First-principles data

compound  symmetry  system  method  remark  result
Na₃Cr₃GeO₈  R3̄m, rhombohedral  -  HSE06 hybrid DFT  -  computed least direct gap 4.91 eV
AgCu2PdCl6  P-1  -  r2SCAN+U+rVV10  -  resistivity times mean free path along worst axis 84.9 ×10⁻¹⁶ Ω m²; spin polarisation of current 100 %
FeRhS₄  P2₁/c, monoclinic  neutral S monovacancy (VS) (next to 2 Fe, 1 Rh and 1 S), 24-atom host supercell  r2SCAN meta-GGA  -  density of states within about 0.4 eV of the Fermi level 0.419 states/eV per atom
Ti2Ru3IrAl2  P4/mmm  -  DFT (PBEsol)  -  lowest optical phonon at the zone centre (negative if imaginary) 79.57 cm⁻¹; resistivity from phonons at 300 K (in the basal plane) 7.363 μΩ cm; resistivity from phonons at 300 K (along c) 9.856 μΩ cm; electron-phonon coupling constant λ 0.159; electrons' mean free path at 300 K 20.81 nm
MgNi4Si6  I-42m  -  r2SCAN meta-GGA  -  interband ε2 (3 eV) 18; interband ε2 (5 eV) 10
ReSb5O12(SO4)4  P1  (001) surface  HSE06, as a correction to r2SCAN+rVV10  from the mean of two unlike faces  surface ionisation energy by HSE06 10.57 eV; surface electron affinity by HSE06 at the most stable face 7.66 eV
C₃₈H₃₀Ge₂O₂Pt  P1̄, triclinic  -  r2SCAN+rVV10 shifted to the HSE06 gap  -  computed onset above band gap 0.92 eV; onset of direct absorption at 10 per μm 4.21 eV; direct absorption at 589 nm 0.00 per μm; efficiency of an ideal solar cell 0.5 μm thick by direct absorption 2.1 %
Sc₇Sn  Fm3̄m, cubic  119Sn nuclear gamma resonance (NGR) spectrum  r2SCAN meta-GGA  -  isomer shift against CaSnO3 or SnO2 (Sn) 1.67 mm/s; quadrupole splitting (Sn) -0.04 mm/s; field gradient Vzz (Sn) 0.49 ×10²¹ V/m²; field gradient's asymmetry (Sn) 0.00
Ba2FeAs2O6  C2/m  -  r2SCAN+U  -  vibrational free energy (50 K) 52 meV/atom; vibrational free energy (100 K) 49 meV/atom; vibrational free energy (200 K) 33 meV/atom; vibrational free energy (298 K) 9 meV/atom; vibrational free energy (600 K) -103 meV/atom; vibrational free energy (1000 K) -308 meV/atom
Co₂AlSi₂(0001) on top of CdSiAs₂(110)  -  -  r2SCAN+rVV10  -  shortest distance across 2.27 Å; interface dipole 0.65 eV
Ga6Al3As5TeSb3  P3  far pair  PET-OMAD-S (machine-learned potential)  -  interaction energy of the pair (negative for attraction) 0.133 eV
La₂FeCdO₆  R3̄, rhombohedral  -  r2SCAN meta-GGA  -  magnetic moment 0.4 μB/atom
Cu₃ScO₆  Cmmm, orthorhombic  -  HSE06 hybrid DFT  -  computed least direct gap 1.81 eV
Ga₇P₂Bi₄Sb  R3m, rhombohedral  -  MACE-MPA-0 (machine-learned potential)  -  formation energy -0.1 eV/atom
zinc-blende CdTe  F-43m  In on Cd's site next to a vacancy of Cd  r2SCAN meta-GGA  -  binding energy (positive if they attract) (In_Cd(+1) + v_Cd(-2) → In_Cd–v_Cd(-1)) 0.63 eV
GdNbO4  I41/a  (001) surface, ending in 2 O over GdNb  r2SCAN meta-GGA  -  filled surface states above valence top 0.21 eV; tensile surface stress averaged over directions 1.6 N/m
B2 GdZn  -  -  r2SCAN meta-GGA  -  elastic constant (C11) 88.8 GPa; elastic constant (C12) 48.0 GPa; elastic constant (C44) 43.9 GPa
Hf₄SiC₂  Cmcm, orthorhombic  -  r2SCAN meta-GGA  -  density 11.78 g/cm³; mean distance to the nearest neighbour 2.329 Å; lattice constant a 3.375 Å; mean distance from Hf to its 2 nearest neighbours 2.297 Å
MnFe₆B₂  Immm, orthorhombic  -  r2SCAN meta-GGA  -  formation energy 0.0 eV/atom
CaSb₂Te₄  R3̄m, rhombohedral  -  r2SCAN+rVV10  -  bulk over shear modulus 1.61; longitudinal sound speed 3.21 km/s; transverse sound speed 1.87 km/s; mean sound speed 2.07 km/s; Debye temperature 192 K; minimum lattice thermal conductivity 0.38 W/(m K)
Ho2O3  Ia-3  at 300 K  r2SCAN meta-GGA  -  frequency below which heat is carried (50%) 47 cm-1; frequency below which heat is carried (90%) 115 cm-1
tetragonal V₅Si₃  -  (101) slab  r2SCAN meta-GGA  -  work function 4.3 eV
InScO₃  Imma, orthorhombic  -  MACE-MPA-0 (machine-learned potential)  -  formation energy -2.6 eV/atom
Ag₄SiS₄  C2, monoclinic  -  r2SCAN meta-GGA  -  powder d 45.3 pm/V; largest d with pump and harmonic polarised alike 67.3 pm/V; Miller ratio 0.176 pm/V